AuGaSeTe (R3m) by DFT-PBEsol => unit cell volume (hexagonal axes) 325.5 Å³, number of atoms in the cell 12
CaNiH3 (Pm-3m) by revTPSS => unit cell volume (Z = 1) 43.30 Å³
MnFeP2 (Pmn2_1, orthorhombic) by PET-OMat-S (machine-learned potential) => unit cell volume 91.58 Å³, number of formula units Z 2
LiHTe (P2_1/m, monoclinic) by MACE-MPA-0 (machine-learned potential) (remark: doubtful: it relaxed to a cell whose proportions differ from the given one's by over 8%) => unit cell volume 121.8 Å³, number of atoms in the cell 6
CaAg2Se4 (I4_1/a, tetragonal) by r2SCAN+SOC => unit cell volume (Z = 4) 689.7 Å³
Y2ScNbO7 (Cm, monoclinic) by MACE-MPA-0 (machine-learned potential) => unit cell volume (Z = 2) 359.9 Å³
rock-salt SnAs (Fm-3m) by WC => unit cell volume 186.9 Å³, number of formula units Z 4
CoPd4In5 (P4/mmm, tetragonal) by BEEF-vdW => unit cell volume 179.3 Å³, number of atoms in the cell 10
Zn2SnTeSe3 (Cm, monoclinic) by HISS+SOC => unit cell volume 379.2 Å³, number of atoms in the cell 14, volume per atom 27.08 Å³
SrIr2B2 (Fddd, orthorhombic) by DFT-r2SCAN => unit cell volume 615.0 Å³, number of formula units Z 8
TaNb2WMo4 (P2/m) by PET-OMat-S (machine-learned potential) => unit cell volume (Z = 1) 133.3 Å³
Mo3S4 (Cm, monoclinic) by DFT-r2SCAN => unit cell volume 255.8 Å³, number of formula units Z 2
Ir5Pd (P-3m1, trigonal) by MACE-MPA-0 (machine-learned potential) => unit cell volume 86.84 Å³, number of atoms in the cell 6, volume per atom 14.47 Å³
V2W (I4/mmm, tetragonal) by r2SCAN+rVV10 => unit cell volume (Z = 2) 84.14 Å³
LaVO4 (I4_1/a, tetragonal) by DFT-r2SCAN => unit cell volume (Z = 4) 322.9 Å³
Ge2SeTe (Pmc21) by rev-vdW-DF2 => unit cell volume 209.2 Å³, number of formula units Z 2, volume per atom 26.15 Å³